Computed values

formula & space group & functional & average on-site harmonic force constant for aluminum [N/m] & average on-site harmonic force constant for tungsten [N/m] & average on-site harmonic force constant for oxygen [N/m] \\
\hline
AlWO$_{4}$ & P2$_{1}$/c, #14 & r²SCAN+U & 267 & 556 & 264 \\